When holes in Ba$_2$Mg$_2$Sb$_3$ (space group C2/m, #12) is calculated with HSE06+SOC, the thermoelectric power (TEP) at 300 K with doping of 1e+18 per cubic centimetre is 497 μV K⁻¹, the thermoelectric power (TEP) at 300 K with doping of 1e+19 per cubic centimetre is 299 μV K⁻¹ and the thermoelectric power (TEP) at 300 K with doping of 1e+20 per cubic centimetre is 109 μV K⁻¹. We ran r2SCAN+rVV10 with HSE06 band edges on a cubic KI(110)/cubic BaSnO$_3$(100) heterostructure, fit 2 and found that its valence-band edge of KI above that of BaSnO$_3$ is 0.797 eV and its conduction-band edge of KI above that of BaSnO$_3$ is 2.92 eV. We ran r2SCAN on the 119Sn Mössbauer spectrum of CaSnB (space group P$\bar{6}$m2, #187) and found that its Sn IS vs. CaSnO$_3$ or SnO$_2$ is 1.47 mm/s, its Mössbauer quadrupole splitting of tin is 0.10 mm/s, its electric field gradient V$_{zz}$ at Sn is -1.22 ×10²¹ V/m² and its η$_Q$(Sn) is 0.00. When TiVSn$_2$S$_8$ (space group P$\bar{3}$m1, #164) ((0001)-plane biaxial strain: -2.4%) is calculated with LDA, the electronic density of states near the Fermi level (within about 0.4 eV) is 0.304 states/eV per atom, the spin polarisation in the vicinity of the Fermi level is 48.29 % and the largest local spin magnetic moment μ$_{spin}$ is 1.032 μ_B. When AgIn$_5$Se$_4$S$_4$ (space group F$\bar{4}$3m, #216) is calculated with r2SCAN+rVV10, the V/N is 24.4 Å³/atom. When ordered AuIn$_{0.5}$Ga$_{0.5}$O$_3$ (space group C2/c, #15) is calculated with HSE06, the computed minimum direct band gap is 2.78 eV, the computed band gap in the presence of spin-orbit coupling is 2.72 eV and the computed lowest direct energy gap with spin–orbit effects is 2.78 eV. When TiMoGeC$_3$ (space group P3m1, #156) is calculated with r2SCAN, the wavenumber of the lowest-lying optical phonon at the Brillouin zone centre (negative if imaginary) is 64.61 cm-1. When Ba4PuCl10 (space group I4/m) is calculated with r2SCAN+rVV10, the Pu local moment is 5.57 μ_B. When the V 2p core level of A15 V3Si (space group Pm-3n) (reference: vanadium, in space group 229) is calculated with r2SCAN, the Fermi-level-referenced binding energy (BE) is 512.10 eV, the core-level shift (CLS) is 0.00 eV, the initial-state component of the XPS chemical shift is -0.07 eV and the core-level shift due to final-state effects is 0.07 eV. When YbBr$_3$ (space group R$\bar{3}$, #148) is calculated with r2SCAN+rVV10, the energy above hull (E$_{hull}$) is 0.0 meV/atom, the cohesive energy (E$_{coh}$) is 3.54 eV/atom, the ρ is 5.25 g/cm³ and the DFT+SOC formation energy is -1.888 eV/atom. In experiments on it, the density is 5.1 g/cm³ (FeCl3 type) and the formation enthalpy is -775 kJ/mol (298 K). When Ba$_3$P$_6$O$_6$N$_8$ (space group P$\bar{3}$, #147) is calculated with HSE06, the computed bandgap is 6.02 eV. When ordered Mg$_2$SeI$_{1.5}$Br$_{0.5}$ (space group Cm, #8) is calculated with r2SCAN+D3(BJ)-ATM, the formation energy from the elements is -1.52 eV/atom. We ran HSE06 on InNb$_3$Te$_3$ (space group P2$_1$/m, #11) and found that its computed bandgap is 0.00 eV. We ran r2SCAN shifted to the HSE06 gap on Li2AgVSe4 (space group I-4) and found that its static index of refraction (electronic only) is 2.76, its high-frequency dielectric constant ε$_∞$ is 7.60, its index of refraction at 589 nm is 4.12, its birefringence in the long-wavelength limit is 0.136, its birefringence (λ = 589 nm) is 0.461 and its photon energy at which the direct absorption coefficient reaches 1 μm⁻¹ is 1.86 eV. We ran r2SCAN+rVV10 on La8Sn3Te4S (space group R-3m) and found that its bulk resistivity times mean free path along the axis where the product is largest is 35.0 ×10⁻¹⁶ Ω m². When AgInI$_4$ (space group I$\bar{4}$, #82) (3 GPa) is calculated with HSE06, the wavenumber of the lowest-lying optical phonon at the Brillouin zone centre (negative if imaginary) is 36.93 cm-1. We ran r2SCAN on Ca$_2$Pt$_3$CuSi$_4$ (space group P$\bar{4}$m2, #115) and found that its Δ$_{SC}$ is 0.20 meV, its spread in the pairing gap Δ is 46 %, its London penetration length is 50 nm, its superconducting coherence length is 430 nm, its electronic heat capacity coefficient renormalised by electron-phonon coupling is 13 mJ/(K² mol of formula units) and its spin-summed density of states at the Fermi energy is 0.37 per eV per atom. We ran r2SCAN on Ca$_3$LaSn$_2$ (space group Pmc2$_1$, #26) and found that its V/N is 32.7 Å³/atom. We ran r2SCAN on SrIr4Ga6 (space group P-6m2) and found that its unscreened Drude plasma energy is 4.05 eV, its minimum unscreened plasma energy over polarizations is 2.92 eV, its energy of the lowest-lying plasmon is 15.04 eV, its plasmonic FOM (−Re ε/Im ε) at 633 nm is 0.29, its α$_s$ (opaque sample) is 35 % and its T$_{lum}$ (film thickness 10 nm) is 23 %. When a $\mathrm{W_{In}}$ center in In$_6$WO$_{12}$ (space group R$\bar{3}$, #148) is calculated with r2SCAN with HSE06 band edges (remark: further charges may be stable), the (3+/2+) thermodynamic transition level above the valence band edge is 2.88 eV. We ran r2SCAN+rVV10 on Ba$_3$GaAs$_3$ (space group Cmce, #64) and found that its energy above hull (E$_{hull}$) is 0.0 meV/atom, its cohesive energy (E$_{coh}$) is 3.94 eV/atom and its ρ is 5.17 g/cm³. Experimentally, Ba3GaAs3 (orthorhombic) has a density of 5.17 g/cm³ (200 K, calculated from X-ray cell). We ran r2SCAN on Y$_3$TaPt$_{12}$ (space group P4/mmm, #123) and found that its plasma frequency ω$_p$ is 3.40 eV, its r.m.s. Fermi speed is 4.23 ×10⁵ m/s, its ρ·λ is 20.8 ×10⁻¹⁶ Ω m², its min. plasma freq. is 3.37 eV, its ω$_p$,max is 3.42 eV and its ρλ product along the best axis is 20.3 ×10⁻¹⁶ Ω m². When C15 HoIr$_2$ is calculated with r2SCAN, the EPC constant λ is 0.36, the Σλ_ν/λ for the three lowest phonon branches (ν = 1–3) is 19 %, the superconducting critical temperature T$_c$ in the absence of 4f moments is 0.00 K, the anisotropic superconducting T$_c$ neglecting 4f magnetic moments is 0.12 K, the electronic heat capacity coefficient renormalised by electron-phonon coupling is 5.0 mJ/(K² mol of formula units) and the spin-summed density of states at the Fermi energy is 0.52 per eV per atom. We ran r2SCAN+U on Ba$_3$Mo$_2$O$_2$(PO$_4$)$_4$ (space group P$\bar{1}$, #2) and found that its elastic constant C$_{44}$ is 30.8 GPa, its elastic constant C$_{55}$ is 40.8 GPa, its elastic constant C$_{66}$ is 29.7 GPa, its elastic constant C$_{14}$ is 3.3 GPa, its elastic constant C$_{15}$ is 10.2 GPa and its elastic constant C$_{16}$ is 4.2 GPa.